Simulation summary

IrNb₃S₆ (P6₃22)
functional: DFT-r2SCAN
remark: metallic, and in good metals electrons carry most of the heat
bulk-to-shear modulus ratio: 1.43
P-wave velocity VP: 5.92 km s⁻¹
shear-wave speed cs: 3.56 km s⁻¹
Debye velocity: 3.94 km s⁻¹
ΘD: 453 K
minimum lattice thermal conductivity: 1.1 W/m-K

Cr₇(PO₄)₆ (P1̄)
functional: r2SCAN+U
bulk-to-shear modulus ratio: 2.07
P-wave velocity VP: 7.82 km s⁻¹
shear-wave speed cs: 4.24 km s⁻¹
Debye velocity: 4.73 km s⁻¹
ΘD: 634 K
minimum lattice thermal conductivity: 1.8 W/m-K

AgZn2InS4 (I-42m)
functional: DFT-r2SCAN
bulk-to-shear modulus ratio: 2.94
P-wave velocity VP: 4.69 km s⁻¹
shear-wave speed cs: 2.27 km s⁻¹
Debye velocity: 2.55 km s⁻¹
ΘD: 271 K
minimum lattice thermal conductivity: 0.66 W/m-K

La₃Ag₄Ga₂ (C2/m)
functional: DFT-r2SCAN
remark: metallic, and in good metals electrons carry most of the heat
bulk-to-shear modulus ratio: 3.22
P-wave velocity VP: 3.36 km s⁻¹
shear-wave speed cs: 1.58 km s⁻¹
Debye velocity: 1.77 km s⁻¹
ΘD: 182 K
minimum lattice thermal conductivity: 0.43 W/m-K

Ba₂ScAu₃Sb₄ (P4̄m2)
functional: r2SCAN+rVV10
remark: metallic, and in good metals electrons carry most of the heat
bulk-to-shear modulus ratio: 3.17
P-wave velocity VP: 3.28 km s⁻¹
shear-wave speed cs: 1.55 km s⁻¹
Debye velocity: 1.74 km s⁻¹
ΘD: 172 K
minimum lattice thermal conductivity: 0.39 W/m-K

CsTl₂F₇ (Cmmm)
functional: DFT-r2SCAN
bulk-to-shear modulus ratio: 2.58
P-wave velocity VP: 3.90 km s⁻¹
shear-wave speed cs: 1.97 km s⁻¹
Debye velocity: 2.21 km s⁻¹
ΘD: 254 K
minimum lattice thermal conductivity: 0.65 W/m-K

elpasolite Cs₂NaUCl₆
functional: r2SCAN+U
bulk-to-shear modulus ratio: 1.85
P-wave velocity VP: 3.06 km s⁻¹
shear-wave speed cs: 1.71 km s⁻¹
Debye velocity: 1.91 km s⁻¹
ΘD: 177 K
minimum lattice thermal conductivity: 0.35 W/m-K

Y₂Ni₂Pd (Immm)
functional: DFT-r2SCAN
remark: metallic, and in good metals electrons carry most of the heat
bulk-to-shear modulus ratio: 4.49
P-wave velocity VP: 4.32 km s⁻¹
shear-wave speed cs: 1.79 km s⁻¹
Debye velocity: 2.02 km s⁻¹
ΘD: 228 K
minimum lattice thermal conductivity: 0.63 W/m-K

VFeSi (Pnma)
functional: DFT-r2SCAN
remark: metallic, and in good metals electrons carry most of the heat
bulk-to-shear modulus ratio: 1.95
P-wave velocity VP: 6.93 km s⁻¹
shear-wave speed cs: 3.82 km s⁻¹
Debye velocity: 4.26 km s⁻¹
ΘD: 548 K
minimum lattice thermal conductivity: 1.5 W/m-K

C₂H₁₀Li₂N₂O₈S₂ (C2/c)
functional: r2SCAN+rVV10
bulk-to-shear modulus ratio: 1.95
P-wave velocity VP: 5.47 km s⁻¹
shear-wave speed cs: 3.02 km s⁻¹
Debye velocity: 3.36 km s⁻¹
ΘD: 492 K
minimum lattice thermal conductivity: 1.5 W/m-K

Sc₈C₅ (C2/m)
functional: DFT-r2SCAN
remark: metallic, and in good metals electrons carry most of the heat
bulk-to-shear modulus ratio: 2.09
P-wave velocity VP: 7.09 km s⁻¹
shear-wave speed cs: 3.83 km s⁻¹
Debye velocity: 4.28 km s⁻¹
ΘD: 503 K
minimum lattice thermal conductivity: 1.3 W/m-K

LaCrZr₂N₄ (Cmcm)
functional: DFT-r2SCAN
remark: metallic, and in good metals electrons carry most of the heat
bulk-to-shear modulus ratio: 1.77
P-wave velocity VP: 7.11 km s⁻¹
shear-wave speed cs: 4.03 km s⁻¹
Debye velocity: 4.48 km s⁻¹
ΘD: 567 K
minimum lattice thermal conductivity: 1.5 W/m-K

Mg5Ga4 (C2/m)
functional: DFT-r2SCAN
remark: metallic, and in good metals electrons carry most of the heat
bulk-to-shear modulus ratio: 2.27
P-wave velocity VP: 4.76 km s⁻¹
shear-wave speed cs: 2.50 km s⁻¹
Debye velocity: 2.80 km s⁻¹
ΘD: 307 K
minimum lattice thermal conductivity: 0.74 W/m-K

Ca4AuIn3 (P4/mmm)
functional: DFT-r2SCAN
remark: metallic, and in good metals electrons carry most of the heat
bulk-to-shear modulus ratio: 1.90
P-wave velocity VP: 3.63 km s⁻¹
shear-wave speed cs: 2.02 km s⁻¹
Debye velocity: 2.25 km s⁻¹
ΘD: 223 K
minimum lattice thermal conductivity: 0.47 W/m-K

Ti₆FePd (C2/m)
functional: DFT-r2SCAN
remark: metallic, and in good metals electrons carry most of the heat
bulk-to-shear modulus ratio: 2.45
P-wave velocity VP: 5.85 km s⁻¹
shear-wave speed cs: 3.01 km s⁻¹
Debye velocity: 3.37 km s⁻¹
ΘD: 402 K
minimum lattice thermal conductivity: 1.1 W/m-K

Ca₃B₂S₆ (C2/c)
functional: DFT-r2SCAN
bulk-to-shear modulus ratio: 2.03
P-wave velocity VP: 5.52 km s⁻¹
shear-wave speed cs: 3.01 km s⁻¹
Debye velocity: 3.36 km s⁻¹
ΘD: 364 K
minimum lattice thermal conductivity: 0.85 W/m-K

NiSeO₄ (Pmn2₁)
functional: r2SCAN+U
bulk-to-shear modulus ratio: 1.75
P-wave velocity VP: 5.63 km s⁻¹
shear-wave speed cs: 3.21 km s⁻¹
Debye velocity: 3.57 km s⁻¹
ΘD: 471 K
minimum lattice thermal conductivity: 1.3 W/m-K

Zr6TiNb (I4/mmm)
functional: DFT-r2SCAN
remark: metallic, and in good metals electrons carry most of the heat
bulk-to-shear modulus ratio: 4.11
P-wave velocity VP: 4.23 km s⁻¹
shear-wave speed cs: 1.82 km s⁻¹
Debye velocity: 2.05 km s⁻¹
ΘD: 218 K
minimum lattice thermal conductivity: 0.56 W/m-K

LaGa₄ (Imma)
functional: DFT-r2SCAN
remark: metallic, and in good metals electrons carry most of the heat
bulk-to-shear modulus ratio: 1.87
P-wave velocity VP: 4.17 km s⁻¹
shear-wave speed cs: 2.33 km s⁻¹
Debye velocity: 2.60 km s⁻¹
ΘD: 282 K
minimum lattice thermal conductivity: 0.65 W/m-K

MnVP2O7 (C2)
functional: r2SCAN+U
bulk-to-shear modulus ratio: 2.24
P-wave velocity VP: 7.48 km s⁻¹
shear-wave speed cs: 3.96 km s⁻¹
Debye velocity: 4.42 km s⁻¹
ΘD: 586 K
minimum lattice thermal conductivity: 1.7 W/m-K

Ca4PdN2 (Cmcm)
functional: DFT-r2SCAN
bulk-to-shear modulus ratio: 1.90
P-wave velocity VP: 5.60 km s⁻¹
shear-wave speed cs: 3.12 km s⁻¹
Debye velocity: 3.47 km s⁻¹
ΘD: 384 K
minimum lattice thermal conductivity: 0.91 W/m-K

NaH₂PO₄ (P2₁/c)
functional: DFT-r2SCAN
bulk-to-shear modulus ratio: 1.80
P-wave velocity VP: 5.14 km s⁻¹
shear-wave speed cs: 2.90 km s⁻¹
Debye velocity: 3.23 km s⁻¹
ΘD: 441 K
minimum lattice thermal conductivity: 1.3 W/m-K

Co₃Mn₃Sn₂O₁₆ (Cm)
functional: r2SCAN+U
bulk-to-shear modulus ratio: 2.02
P-wave velocity VP: 6.74 km s⁻¹
shear-wave speed cs: 3.68 km s⁻¹
Debye velocity: 4.11 km s⁻¹
ΘD: 555 K
minimum lattice thermal conductivity: 1.6 W/m-K

MgMnIr₄Ga₂ (P4/mmm)
functional: DFT-r2SCAN
remark: metallic, and in good metals electrons carry most of the heat
bulk-to-shear modulus ratio: 2.00
P-wave velocity VP: 5.02 km s⁻¹
shear-wave speed cs: 2.75 km s⁻¹
Debye velocity: 3.07 km s⁻¹
ΘD: 380 K
minimum lattice thermal conductivity: 1.0 W/m-K